* HoB2C2 in P4/mbm, no. 127, valence-band holes: r²SCAN+SOC (remark: The undoped crystal's own electrons and holes change the coefficient by 10 μV/K or more up to 10²¹ per cm³ at 300 K, up to 10²¹ at 600 K and up to 10²¹ at 900 K, and the second set's often at heavier doping and lower temperature too. Those values, of which some even have their sign reversed, hang on the overlap, and on giving electrons and holes the same relaxation time. r2SCAN can close a real gap. In the DFT code and without spin-orbit coupling, HSE06 gives these bands no gap) S (600 K, doping 1e+18 cm⁻³) -10 μV K⁻¹, S (600 K, doping 1e+19 cm⁻³) -10 μV K⁻¹, S (600 K, doping 1e+20 cm⁻³) -10 μV K⁻¹, S (600 K, doping 1e+21 cm⁻³) -11 μV K⁻¹